hexagonal Fe₃GaSn₂ (P6/mmm)
functional: r2SCAN
average Bader volume of Fe: 13.1 Å^3
average Bader volume of Ga: 19.2 Å^3
average Bader volume of Sn: 22.2 Å^3

monoclinic Ra₅SiI₅ (C2/m)
functional: r²SCAN+rVV10
Vzz(Si): 1.49 ×10²¹ V/m²
EFG asymmetry parameter η at the Si site: 0.40

tetragonal LaIn(AsO₄)₂ (I-4)
functional: r2SCAN
energy above hull (E_hull): 67 meV/atom
E_coh: 4.94 eV/atom
crystallographic density Dx: 6.06 g cm⁻³

monoclinic Li₆Ni₃In₅GaO₁₅ (C2/c)
functional: r2SCAN
max. atomic moment: 1.62 Bohr magnetons
saturation magnetisation μ_0M_s: 0.00 T
FM stabilisation energy against the most favourable competing order: -56 meV per magnetic atom

monoclinic MgZr₄(PO₄)₆ (Pc)
functional: r2SCAN
Vzz(Mg): -2.56 ×10²¹ V/m²
EFG asymmetry parameter η at the Mg site: 0.12
absolute value of the nuclear quadrupole coupling constant of magnesium: 12.3 MHz
max. NQR freq. (Mg): 3.68 MHz

Al(100) deposited on Ba₃In₂O₆(001)
functional: r²SCAN+rVV10
smallest cross-interface atomic separation: 1.76 Å
dipole potential step across the interface: 2.00 eV

orthorhombic La₃Nb₃O₁₁ (Pnnn)
functional: HSE06
calculated min. direct gap: 1.28 eV

tetragonal Ba₂AgAu₃Ge₄ (P-4m2)
functional: r2SCAN
remark: metallic, and in good metals electrons carry most of the heat
B/G: 2.26
P-wave velocity VP: 3.54 km/s
transverse sound velocity: 1.87 km/s
mean sound velocity vm: 2.09 km/s
TD: 219 K
theoretical minimum κL: 0.50 W/m-K

AcMgPbI (R-3m)
functional: r²SCAN+rVV10
energy above hull (E_hull): 24 meV/atom
E_coh: 3.50 eV/atom
crystallographic density Dx: 6.49 g cm⁻³
energy of formation including the spin-orbit interaction: -0.961 eV/atom

monoclinic Sc₄GeTe₂S (P2/m)
functional: r2SCAN
absolute value of the nuclear quadrupole coupling constant of sulfur: 1.35 MHz
max. NQR freq. (S): 0.701 MHz

monoclinic ordered CdS₀.₂Te₀.₂Se₀.₆ (Cm)
functional: PBEsol
cell volume per atom: 23 Å^3/atom

cubic YScNiCu (F-43m)
functional: r2SCAN
calculated band gap Eg: 0.0 eV

tetragonal Mg₄MnPt₅ (P4/mmm)
functional: r²SCAN+SOC
magnetocrystalline anisotropy constant: -1.16 MJ/m³
magnetic anisotropy energy (MAE): -1.1 meV per magnetic atom

monoclinic Y₂RhSnSi (C2/m)
functional: r2SCAN
calculated electronic band gap Eg with SOC included: 0.00 eV

glassy Te-Ge-Se (37 at.% Ge and 13 at.% Se, balance Te)
functional: r²SCAN+rVV10
remark: a learned potential made the glass; its conductivities tend to be high
Cahill–Pohl κ_min at 300 K: 0.27 W/m-K
high-T Cahill-Watson-Pohl minimum thermal conductivity: 0.28 W/m-K
longitudinal wave velocity: 2.40 km/s
vT: 1.31 km/s

tetragonal Hf₄MnFe₃ (P4/mmm)
functional: r2SCAN
minimum Hf–Fe interatomic distance: 2.71 Å
minimum Hf–Mn interatomic distance: 2.81 Å

Cs5NaAs2 (P63/mmc)
functional: r²SCAN+rVV10
energy above hull (E_hull): 29 meV/atom
E_coh: 1.84 eV/atom
crystallographic density Dx: 3.81 g cm⁻³

tetragonal TaNbCrMn (P4mm)
functional: r2SCAN
5d-projected local density of states at the Fermi level per eV per tantalum atom: 0.24
4d-projected local density of states at the Fermi level per eV per niobium atom: 0.25
3d-projected local density of states at the Fermi level per eV per chromium atom: 0.63
3d-projected local density of states at the Fermi level per eV per manganese atom: 0.39

Y12Al7As (I4/mcm)
functional: r2SCAN
average Bader volume of Y: 19.1 Å^3
average Bader volume of Al: 37.4 Å^3
average Bader volume of As: 31.9 Å^3

tetragonal Pd₅AgSb (P4/mmm)
functional: r2SCAN
optical dielectric constant (real part, 633 nm): -6.2
imaginary permittivity ε″ at 633 nm: 17

hexagonal Y₄GaC₂Bi (P-6m2)
functional: r2SCAN
cell volume per atom: 22 Å^3/atom

Ba₂OTe(001) deposited on CaF₂(110)
functional: r²SCAN+rVV10
ideal work of separation (W_sep): 0.37 J/m^2
smallest cross-interface atomic separation: 2.80 Å
dipole potential step across the interface: 0.53 eV

orthorhombic cadmium zirconate (Pnma), at 5 GPa
functional: DD-RSH-CAM
calculated band gap Eg: 5.1 eV

Na3InS3 (C2/c)
functional: r²SCAN+rVV10
average Bader charge of Na: 0.85 e
average Bader charge of In: 1.30 e
average Bader charge of S: -1.29 e

Rb2InMoF6 (Fm-3m)
functional: HSE06
max. abs. magnetic moment per Mo atom (within atomic spheres): 1.74 Bohr magnetons

orthorhombic La₂Co₂Ag (Cmmm)
functional: r²SCAN+DMFT at 600 K with a fixed double counting, paramagnetic
energy gap from paramagnetic DMFT: 0.0 eV
DFT+DMFT mass enhancement factor: 1.42
long-time local moment from DMFT: 0.34 Bohr magnetons

tetragonal Sc₅Al₃ (110) surface (P4/mmm), 8.8 Å film
functional: LDA
density of states within about 0.2 eV of the Fermi energy: 1.307 states/eV per atom

tetragonal LiBSe₂ (I-42d), at 1.5 GPa
functional: PBEsol
lowest ω_opt(Γ) (< 0 if imaginary): 84.81 cm⁻¹
ε∞ (isotropic average): 6.468
long-wavelength refractive index n∞ averaged over polarisation directions: 2.543
optical birefringence (extraordinary minus ordinary): -0.003

monoclinic TlGa(SeO₄)₂ (C2/m)
functional: r²SCAN shifted to the HSE06 gap
static refractive index n(0): 1.80
electronic part of the relative permittivity (εel): 3.25
n at 589 nm: 1.84
optical anisotropy Δn in the long-wavelength limit: 0.045
refractive-index anisotropy at 589 nm: 0.047
Vd: 37

monoclinic TlNbO₄ (P2/c)
functional: r²SCAN shifted to the HSE06 gap
photon energy at which the direct absorption coefficient reaches 1 μm⁻¹: 3.68 eV
calculated absorption onset energy minus bandgap: 0.12 eV
photon energy at which the direct absorption coefficient reaches 10 μm⁻¹: 4.10 eV
coefficient of direct absorption for 589 nm light: 0.00 per μm
ideal solar conversion efficiency of a 0.5 micron thick PV cell without phonon-assisted absorption: 0.6 %

trigonal K₂ThP₂ (P-3m1)
functional: r²SCAN+rVV10
electron density-of-states effective mass: 3.3 mₑ
conduction-band effective DOS at 300 K: 1.5e+20 per cm³
energy separation to the next conduction band: 0.81 eV
effective mass of a hole (m*h): 1.5 mₑ
hole density-of-states effective mass: 8.0 mₑ
valence-band effective DOS at 300 K: 5.7e+20 per cm³

Hf4PdGa3 (Pmm2)
functional: r2SCAN
ρλ along the worst axis: 38.9 ×10⁻¹⁶ Ω m²